Q: What does r²SCAN give for V4CoIr5 (space group P4/mmm, #123)?
A: The DOS at E_F with SOC is 1.01 per eV per atom and the SOC-corrected cohesive energy is 5.95 eV per atom.

Q: What does r2SCAN+rVV10 with HSE06 band edges give for P-4m2 Si3Ge(112) [diamond structure (110)] on P2/c GdTaO4(001) (remark: 4f levels left out)?
A: The ΔE_v (film relative to the substrate) is 4.07 eV and the ΔE_c (film relative to the substrate) is -0.71 eV.

Task: estimate the r2SCAN+rVV10 result for Ba2CaPd3Sb4 (space group P-4m2).
Answer: closest Pd–Sb contact distance 2.71 Å, closest Ca–Sb contact distance 2.98 Å and closest Ba–Sb contact distance 3.60 Å

Q: What does r2SCAN+rVV10 shifted to the HSE06 gap give for Pb2CeF8 (space group C2/m, #12)?
A: The n (E ∥ b, λ = 589 nm) is 1.92, the RI at 589 nm (54° from the c axis) is 1.97 and the real part of the refractive index at 589 nm with the electric field 34° off the a axis is 2.02.

Task: estimate the r²SCAN result for ScCoGe (space group Pnma, #62).
Answer: elastic constant C44 90.3 GPa, elastic constant C55 83.6 GPa and elastic constant C66 80.3 GPa

Q: What does r2SCAN+rVV10 give for orthorhombic GeS (100) on top of hexagonal Sc2O2S (0001)?
A: The work of interfacial separation is 0.37 J m⁻², the minimum distance across the interface d_min is 2.71 Å and the interface dipole potential is -0.09 eV.

Task: estimate the HSE06 result for substitutional N on the O site (NO) in NaLi3SiO4 (space group I41/a, #88) (16f site at (0.05, 0.42, 0.7)).
Answer: (+1/0) thermodynamic transition level above the valence band edge 1.47 eV, (+1/0) thermodynamic transition level below the conduction band edge 5.01 eV, (0/-1) thermodynamic transition level above the valence band edge 3.12 eV and (0/-1) thermodynamic transition level below the conduction band edge 3.35 eV

In experiments on AlWO4 (C2/m), the density is 7.69 g/cm³ (single crystal).
Task: estimate the r2SCAN+U result for AlWO4 (space group C2/m).
Answer: ρ 7.67 g/cc and formation energy with respect to competing phases -18 meV/atom

Q: What does r2SCAN+rVV10 give for C5H7Cl3N2O (space group P21/c, #14)?
A: The electron occupation of the 2p subshell per nitrogen atom is 3.6, the occupied N 2p band center relative to the valence band maximum is -6.26 eV, the electron occupation of the 3p subshell per chlorine atom is 5.2 and the occupied Cl 3p band center relative to the valence band maximum is -2.65 eV.

Q: What does r2SCAN+rVV10 give for C10H8Br2CdI2N2 (space group P21/c, #14)?
A: The elastic constant C44 is 12.5 GPa, the elastic constant C55 is 3.9 GPa, the elastic constant C66 is 4.8 GPa, the elastic constant C15 is 0.4 GPa, the elastic constant C25 is 4.0 GPa and the elastic constant C35 is 3.1 GPa.

Q: What does HISS give for Ga2Al2As3Sb (space group C2, #5)?
A: The lowest zone-center optical phonon frequency (negative if imaginary) is 88.16 cm^-1.

Q: What does r²SCAN give for L13 Pt3Cu?
A: The ⟨V_Bader⟩(Pt) is 15.8 Å³ and the ⟨V_Bader⟩(Cu) is 10.4 Å³.